{"formula": "Bi2CaO4", "sg": "No. 12", "xc": "r²SCAN+rVV10", "atomic volume [Å3/atom]": 16.9}
{"formula": "Mg3PdAg2", "sg": "P4/mmm", "xc": "r²SCAN", "superconducting critical temperature T_c at μ* = 0.10 [K]": 0.00, "superconducting critical temperature T_c at μ* = 0.16 [K]": 0.00}
{"formula": "RhCo", "sg": "No. 38", "xc": "r²SCAN", "remark": "doubtful", "atomic volume [Å3/atom]": 12.6}
{"formula": "SnCdSbAs", "sg": "No. 9", "xc": "GW (G0W0@HSE06)", "calculated E_g [eV]": 0.16}
{"formula": "Rh2TaScSb2", "sg": "No. 31", "xc": "r²SCAN", "energy above the convex hull [meV/atom]": 0.0, "cohesive energy per atom [eV atom⁻¹]": 5.57, "crystal density [g cm⁻³]": 9.34, "ΔE_f with SOC [eV atom⁻¹]": -0.904}
{"formula": "FeZr6S2", "sg": "No. 58", "xc": "r²SCAN", "d_NN(Zr–Fe) [angstrom]": 2.63, "d_NN(Zr–S) [angstrom]": 2.65}
{"formula": "ZnNiTi2", "sg": "No. 123", "xc": "r²SCAN", "electric field gradient (EFG) V_zz at titanium nuclei [×10²¹ V/m²]": -0.19, "η of the EFG at Ti": 0.00, "magnitude of the Ti quadrupole coupling constant [MHz]": 1.13, "highest pure quadrupole resonance frequency of titanium [MHz]": 0.243, "electric field gradient (EFG) V_zz at nickel nuclei [×10²¹ V/m²]": -0.13, "η of the EFG at Ni": 0.00}
{"formula": "rutile tin dioxide", "case": "Nb_{Sn}-v_{Sn} complex", "xc": "r²SCAN", "remark": "Nb_Sn–v_Sn can rearrange into a lower defect", "(2-/3-) CTL above the VBM [eV]": 1.35}
{"formula": "Y2(CO3)3", "sg": "I213", "case": "F on O's site, site 12b at 0.48 0 0.25", "xc": "r²SCAN with HSE06 band edges", "remark": "further charges may be stable", "no-phonon line energy for hole trapping by the defect in charge state -1 [eV]": 3.98, "relaxation energy for hole capture in charge state -1 [eV]": 1.78, "mean phonon energy ħω for hole capture at q = -1 [meV]": 95, "classical hole capture barrier from the configuration coordinate diagram (initial charge -1) [eV]": 0.68, "PL band maximum ħω_max for radiative capture of a VBM hole in charge state -1 [eV]": 2.20, "full width at half maximum of the emission band at 300 K for hole capture at charge -1 [eV]": 0.99}
{"formula": "Ga2Fr2As2O7", "sg": "No. 44", "xc": "r²SCAN shifted to the HSE06 gap", "RI at 589 nm (along a)": 1.79, "index of refraction along b at a wavelength of 589 nm": 1.75, "c-axis refractive index at 589 nm": 1.79}
{"formula": "RbVO2", "sg": "Ima2", "xc": "r²SCAN+U", "remark": "not an altermagnet", "current spin polarization along the optimal direction [%]": 0.00, "maximum altermagnetic splitting ΔE_max [eV]": 0.00, "average altermagnetic (AM) splitting of opposite-spin bands [eV]": 0.000}
{"formula": "ZrPO4F", "sg": "No. 15", "case": "hole transport", "xc": "r²SCAN + SOC", "remark": "The holes are so heavy that they may hop rather than move in bands, which the calculation assumes", "maximum PF/τ at 300 K [×10¹⁰ W/(m K² s)]": 17, "maximum PF/τ at 600 K [×10¹⁰ W/(m K² s)]": 23, "maximum PF/τ at 900 K [×10¹⁰ W/(m K² s)]": 27}
{"formula": "Ca5PtGe2", "sg": "I4/mcm", "xc": "r²SCAN", "n(Pt 5d) per atom summed over filled states": 9.6, "occupied Pt 5d band centre relative to E_F [eV]": -2.65, "n(Ge 4s) per atom summed over filled states": 1.7, "occupied Ge 4s band centre relative to E_F [eV]": -8.03, "n(Ge 4p) per atom summed over filled states": 4.0, "occupied Ge 4p band centre relative to E_F [eV]": -1.77}
{"formula": "full-Heusler SnFeCo2", "xc": "r²SCAN", "avg. Bader vol. (Co) [Å^3]": 12.6, "avg. Bader vol. (Fe) [Å^3]": 11.5, "avg. Bader vol. (Sn) [Å^3]": 16.2}
{"formula": "P6/mmm NbB2(10-11) on I-42d AgGaS2(101)", "xc": "r²SCAN+rVV10", "shortest distance across the interface [angstrom]": 1.89, "interface dipole potential [eV]": -0.01}
{"formula": "SnCdAg2Se2S2", "sg": "No. 5", "xc": "r²SCAN+rVV10", "d_NN(Sn–S) [angstrom]": 2.43, "d_NN(Ag–S) [angstrom]": 2.50, "d_NN(Sn–Se) [angstrom]": 2.55, "d_NN(Cd–S) [angstrom]": 2.56}
{"formula": "Gd3SbO3", "sg": "C2/m", "xc": "r²SCAN", "Gd spin moment magnitude (with SOC) [μB]": 6.81}
{"formula": "Ba2CuAs2O8", "sg": "No. 2", "xc": "HSE", "calculated E_g [eV]": 4.14}
{"formula": "SbP2O6", "sg": "No. 63", "xc": "r²SCAN", "ε′(633 nm)": 3.0, "imaginary relative permittivity (2nk) at 633 nm": 0.05}
{"formula": "CrRbAs2O7", "sg": "No. 2", "xc": "r²SCAN+U", "energy above the convex hull [meV/atom]": 0.0, "crystal density [g cm⁻³]": 4.17}
{"formula": "Nb2Ba6O11", "sg": "No. 1", "xc": "r²SCAN", "remark": "signs depend on the cell's orientation", "EO coefficient r42 [pm/V]": -0.19, "EO coefficient r41 [pm/V]": -0.14, "EO coefficient r63 [pm/V]": 0.13, "EO coefficient r53 [pm/V]": 0.05, "EO coefficient r31 [pm/V]": -0.03, "EO coefficient r33 [pm/V]": -0.01}
{"formula": "AgCu4Zr", "sg": "No. 216", "xc": "r²SCAN", "L*": 81, "colour parameter a*": 2, "b*": 6, "C* value in CIELAB color space": 6}
{"formula": "TaV2Mo3", "sg": "P4/mmm", "xc": "r²SCAN", "atomic volume [Å3/atom]": 15.1}
{"formula": "cesium tin fluoride", "sg": "No. 62", "xc": "r²SCAN", "pressure coefficient of the highest-frequency mode [cm-1/GPa]": -1.8, "Grüneisen parameter γ_i of the highest-wavenumber mode": -0.05, "lowest mode Grüneisen constant from 50 cm-1 upwards": -0.4, "incompressibility [GPa]": 14}
{"formula": "HfBa2Se3S", "sg": "No. 71", "xc": "r²SCAN+rVV10", "remark": "without LO-TO splitting", "highest-frequency Γ mode without LO–TO splitting [cm-1]": 344}
{"formula": "Co0.74Fe0.15Hf0.11 metallic glass", "xc": "r²SCAN", "remark": "a learned potential made the glass", "isochoric specific heat capacity from harmonic phonons at 500 K [J/(g K)]": 0.339, "isochoric specific heat capacity from harmonic phonons at 600 K [J/(g K)]": 0.342}
{"formula": "V3TiN4", "sg": "No. 221", "case": "Si at infinite dilution", "xc": "r²SCAN", "remark": "it replaces V; with a chemical potential of -1.68 eV for the replaced atom", "solution energy relative to the elemental solute [eV]": -0.01}
{"formula": "SnRbH", "sg": "No. 40", "case": "lattice parameters set to KSnH values", "xc": "r²SCAN", "minimum optical phonon frequency ω_min at the Γ point (imaginary modes negative) [cm-1]": 50.51}
{"formula": "ordered Cd0.75Zn0.25S0.5Te0.5", "sg": "No. 156", "xc": "PET-MAD-S 1.6 (machine-learned potential)", "minimum optical phonon frequency ω_min at the Γ point (imaginary modes negative) [cm-1]": 26.65}
{"formula": "MnP3", "sg": "No. 62", "xc": "r²SCAN", "magnetization M [μB/atom]": 0.00}
{"formula": "O3-potassium chromite", "xc": "r²SCAN+U", "pressure coefficient of the highest-frequency mode [cm-1/GPa]": 4.5, "Grüneisen parameter γ_i of the highest-wavenumber mode": 1.04, "lowest mode Grüneisen constant from 50 cm-1 upwards": 0.91, "incompressibility [GPa]": 129}
{"formula": "Na2Ag2UTe4", "sg": "C2/m", "xc": "HSE", "calculated E_g [eV]": 1.12}